Simulation summary

When BeCu2GeS4 (I-42m) is calculated with r2SCANh, the volume of the conventional unit cell is 274.1 Å³ and the number of atoms in the cell is 16. We ran DFT (r2SCAN) on CoPd2Rh (P-6m2) and found that its unit-cell volume is 55.40 Å³, its number of formula units Z is 1 and its volume per atom is 13.85 Å³. We ran SevenNet-l3i5 (machine-learned potential) on Cu2SSe5Sn2Y2 (P1) and found that its conventional cell volume is 291.9 Å³, its number of formula units Z is 1 and its volume per atom is 24.33 Å³. We ran DFT (r2SCAN) on Hf2Ag (I4/mmm) and found that its unit cell volume is 122.1 Å³, its number of formula units Z is 2 and its volume per atom is 20.34 Å³. When GdSeTeTl (R3m) is calculated with DFT (PBE), the cell volume V (hexagonal axes) is 395.7 Å³ and the number of atoms in the cell is 12. We ran DFT (r2SCAN) on Cr2N7Sr5 (P-1) and found that its unit cell volume (Z = 2) is 454.4 Å³. We ran DFT (r2SCAN) on Pb4SSe2Te (R3m) and found that its cell volume (hexagonal axes, 24 atoms) is 719.8 Å³. When GeNiSb (Pbca) is calculated with r2SCAN+rVV10, the volume of the conventional unit cell (Z = 8) is 424.3 Å³. When BiSSbSeTe (Cm) is calculated with vdW-DF, the unit cell volume is 665.7 Å³ and the number of atoms in the cell is 20. When Y2VAsO8 (I-4m2) is calculated with mBEEF, the volume of the conventional unit cell (Z = 2) is 320.8 Å³ and the volume per atom is 13.37 Å³. When GeO5Sr3 (I4cm) is calculated with r2SCAN+rVV10, the unit-cell volume is 526.0 Å³ and the number of atoms in the cell is 36. We ran PBE+D3(BJ) on SiCO4 (Cmmm) and found that its volume of the conventional unit cell (12 atoms) is 92.77 Å³. We ran DFT (PBEsol) on dicobalt trioxide (Ia-3) and found that its volume of the conventional unit cell is 688.1 Å³, its number of formula units Z is 16 and its volume per atom is 8.601 Å³. When silicon ditelluride (Ibam) is calculated with rVV10, the unit-cell volume is 415.0 Å³, the number of formula units Z is 4 and the volume per atom is 34.59 Å³. When AuI2In (C2/m) is calculated with AM05, the unit cell volume is 318.6 Å³, the number of formula units Z is 2 and the volume per atom is 39.82 Å³. We ran r2SCAN+D3(BJ) on AuNaSe (P63/mmc) and found that its unit cell volume is 131.9 Å³, its number of atoms in the cell is 6 and its volume per atom is 21.99 Å³. When Ge6PbSi2Sn7 (Pm) is calculated with GFN1-xTB (tight binding), the unit cell volume is 457.7 Å³ and the number of formula units Z is 1. When platinum diarsenide (Pa-3) is calculated with DFT (r2SCAN), the unit cell volume (Z = 4) is 217.1 Å³. When Fe2Si2Sr (I4/mmm) is calculated with DFT (r2SCAN), the cell volume is 177.7 Å³ and the number of atoms in the cell is 10. When Ca6O8Ru (Fm-3m) is calculated with DFT (r2SCAN), the conventional cell volume is 838.8 Å³ and the number of formula units Z is 4. When ZrHfSn (P4/nmm) is calculated with DFT (PBEsol), the unit cell volume is 132.0 Å³ and the number of atoms in the cell is 6. When F5Li2NbO (C2) is calculated with DFT (r2SCAN), the volume of the unit cell is 281.5 Å³ and the number of formula units Z is 2. When magnesium zirconium molybdate (Pna21) is calculated with hybrid DFT (HSE06), the volume of the unit cell is 1236 Å³ and the number of atoms in the cell is 68. When NiTa3 (Pm-3n) is calculated with HSE03, the unit cell volume is 129.6 Å³, the number of atoms in the cell is 8 and the volume per atom is 16.20 Å³.